Calculated properties

## Y3ReB7 in Cmcm
GGA-PBEsol results
conventional cell volume (44 atoms): 510.9 Å³
volume per atom: 11.61 Å³

## tetragonal Rb2KInF6
r²SCAN results
unit cell volume (Z = 2): 373.4 Å³